Calculated properties

| compound | symmetry | functional | auxiliary-field QMC cohesive energy E_coh [eV/atom] | fraction of the cohesive energy due to electron correlation [%] |
|---|---|---|---|---|
| CsAgH2 | P4/mmm | AFQMC on cohesion (with the RPA's size correction) | 2.18 | 40 |